Calculated properties

Ca-Pd-Cu-Al compound Ca2PdCuAl4 [Amm2]
functional: r2SCAN
remark: metallic, and in good metals electrons carry most of the heat
κel at 300 K from the Wiedemann–Franz relation: 41 W/(m K)
B/G ratio: 1.39
longitudinal wave velocity: 5.58 km/s
vt: 3.38 km/s
mean acoustic wave velocity: 3.74 km/s
θD: 413 K
theoretical minimum κL: 0.95 W/(m K)